First-principles data

Ba2MgAu4Al3 (P-4m2, tetragonal) by DFT (r2SCAN) → width of the hyperbolic frequency range 0.00 eV, average imaginary part of the interband relative permittivity (800–2500 nm) 38
tetragonal perovskite SrSnO3, substitutional Li impurity at the Sr site by r2SCAN with HSE06 band edges → acceptor ionization energy (0/-1) 0.99 eV, E_CBM - E(0/-1) 2.49 eV
chalcopyrite AgAlSe2, substitutional Fe impurity at the Al site, 1 in 8 by DFT (PBEsol) → total magnetic moment per cell 5 μ_B, largest atomic spin magnetic moment 3.413 μ_B
RbInF2Cl2 (P4/mmm, tetragonal) by TM → hole effective mass (harmonic mean over directions) 0.869 mₑ, median photon energy of the optical transitions 10.18 eV